Calculated properties

beta-gallium oxide (space group C2/m, No. 12)
functional: DFT (PBE)
unit cell volume (Z = 4): 219.2 Å³
volume per atom: 10.96 Å³

orthorhombic Mg₂In₂I₃BrCl₂ (space group Fmmm, No. 69)
functional: MACE-MPA-0 (machine-learned potential)
unit cell volume: 1290 Å³
number of formula units Z: 4
volume per atom: 32.25 Å³

hexagonal Hf₄AgC₂S (space group P6̄m2, No. 187)
functional: HSE06 hybrid DFT
unit cell volume: 127.3 Å³
number of atoms in the cell: 8

tetragonal silver gallium oxide (AgGaO₂) (space group P4/mmm, No. 123)
functional: vdW-DF-C09
unit cell volume (Z = 1): 50.57 Å³
volume per atom: 12.64 Å³

monoclinic PtPdTe₃Se (space group Cm, No. 8)
functional: rev-vdW-DF2
unit cell volume: 294.9 Å³
number of atoms in the cell: 12
volume per atom: 24.57 Å³

YInSe3 (space group P3m1)
functional: DFT-LDA
unit cell volume (Z = 1): 135.8 Å³

rhombohedral CaAl₂TiO₆ (space group R32, No. 155)
functional: MACE-MPA-0+D3(BJ) (machine-learned potential)
unit cell volume (hexagonal axes, 30 atoms): 289.8 Å³

tetragonal Pt₅InPb (space group P4/mmm, No. 123)
functional: DFT (PBE)
unit cell volume (7 atoms): 130.2 Å³

tetragonal Fe₂Pd₁₂ZnHg (space group I4/mmm, No. 139)
functional: r2SCAN meta-GGA
unit cell volume: 478.0 Å³
number of formula units Z: 2

monoclinic KFe₂O₃ (space group Cm, No. 8)
functional: r2SCAN+U
unit cell volume: 143.2 Å³
number of formula units Z: 2

trigonal Pb₂GeSe₃ (space group P3̄m1, No. 164)
functional: MACE-MPA-0 (machine-learned potential)
unit cell volume: 165.2 Å³
number of atoms in the cell: 6

orthorhombic Hf₃TiO₈ (space group Immm, No. 71)
functional: optB88-vdW
unit cell volume: 287.9 Å³
number of formula units Z: 2